Computed values

Task: estimate the r2SCAN+rVV10 result for Pm3̄m LaAlO₃(110) with a Pm3̄m SrTiO₃(110) overlayer.
Answer: work of separation (WoS) 3.50 J/m2, shortest film–substrate distance 1.88 angstrom and interface dipole (ID) 0.161 eV